Computed values

crystal & symmetry & functional & mean interband ε2 from 800 to 2500 nm \\
\hline
HfCu2Ga2 & I4/mmm & r²SCAN & 27 \\